{"formula": "alpha-V2Zn2O7", "case": "+3% (001) biaxial strain, out-of-plane dimension fixed", "xc": "r²SCAN", "remark": "without LO-TO splitting", "maximum zone-center phonon frequency (no LO-TO splitting) [1/cm]": 956}
{"formula": "Ta2B", "sg": "R3m", "xc": "MACE-MPA-0 (machine-learned potential)", "remark": "doubtful: it relaxed to a cell whose proportions differ from the given one's by over 8%; without LO-TO splitting", "maximum zone-center phonon frequency (no LO-TO splitting) [1/cm]": 731}